{"compound": "SrPtSb", "space_group": "P6̄m2, #187", "method": "r²SCAN", "λ": 0.52, "proportion of the total e-ph coupling strength λ carried by the three lowest-lying branches [%]": 68, "superconducting transition temperature [K]": 0.77, "anisotropic superconducting transition temperature [K]": 0.91, "McMillan Tc [K]": 0.87, "superconducting transition temperature from the Allen–Dynes formula [K]": 0.88}
{"compound": "DyAuIn", "space_group": "P6̄2m, #189", "method": "r²SCAN", "λ": 0.30, "proportion of the total e-ph coupling strength λ carried by the three lowest-lying branches [%]": 44, "SC transition temperature with 4f magnetism ignored [K]": 0.00, "anisotropic superconducting Tc neglecting 4f magnetic moments [K]": 0.00, "γ (with electron-phonon mass enhancement) [mJ/(K² mol of formula units)]": 2.9, "total DOS at the Fermi level (both spins) [per eV per atom]": 0.32}
{"compound": "L10 PtZn", "space_group": "P4/mmm, #123", "method": "r²SCAN", "λ": 0.16, "proportion of the total e-ph coupling strength λ carried by the three lowest-lying branches [%]": 75, "superconducting transition temperature [K]": 0.00, "anisotropic superconducting transition temperature [K]": 0.00, "γ (with electron-phonon mass enhancement) [mJ/(K² mol of formula units)]": 1.1, "total DOS at the Fermi level (both spins) [per eV per atom]": 0.21}
{"compound": "PdSbTe", "space_group": "P213", "experiment": "PdSbTe (cobaltite type): superconducting temperature 1.2 K (approximate)", "method": "r²SCAN", "λ": 0.34, "proportion of the total e-ph coupling strength λ carried by the three lowest-lying branches [%]": 15, "superconducting transition temperature [K]": 0.00, "anisotropic superconducting transition temperature [K]": 0.00, "γ (with electron-phonon mass enhancement) [mJ/(K² mol of formula units)]": 4.0, "total DOS at the Fermi level (both spins) [per eV per atom]": 0.43}
{"compound": "CaIrSn₂", "space_group": "Cmcm, #63", "method": "PBEsol + spin-orbit coupling", "λ": 0.32, "proportion of the total e-ph coupling strength λ carried by the three lowest-lying branches [%]": 24, "superconducting transition temperature [K]": 0.00, "anisotropic superconducting transition temperature [K]": 0.00, "γ (with electron-phonon mass enhancement) [mJ/(K² mol of formula units)]": 5.0, "total DOS at the Fermi level (both spins) [per eV per atom]": 0.40}
{"compound": "cubic Laves phase HfW₂", "method": "r²SCAN", "λ": 0.20, "proportion of the total e-ph coupling strength λ carried by the three lowest-lying branches [%]": 17, "superconducting transition temperature [K]": 0.00, "anisotropic superconducting transition temperature [K]": 0.00, "γ (with electron-phonon mass enhancement) [mJ/(K² mol of formula units)]": 3.1, "total DOS at the Fermi level (both spins) [per eV per atom]": 0.36}
{"compound": "BaGa₄", "space_group": "I4/mmm, #139", "method": "r²SCAN", "λ": 0.42, "proportion of the total e-ph coupling strength λ carried by the three lowest-lying branches [%]": 27, "superconducting transition temperature [K]": 0.34, "anisotropic superconducting transition temperature [K]": 0.35, "McMillan Tc [K]": 0.41, "superconducting transition temperature from the Allen–Dynes formula [K]": 0.41}
{"compound": "DyRu₄B₄", "space_group": "I4₁/acd, #142", "method": "PBEsol", "λ": 0.72, "proportion of the total e-ph coupling strength λ carried by the three lowest-lying branches [%]": 5, "SC transition temperature with 4f magnetism ignored [K]": 6.7, "anisotropic superconducting Tc neglecting 4f magnetic moments [K]": 8.3, "McMillan Tc neglecting 4f magnetic moments [K]": 7.7, "critical temperature Tc from the Allen–Dynes formula with the 4f electrons treated as nonmagnetic [K]": 8.0}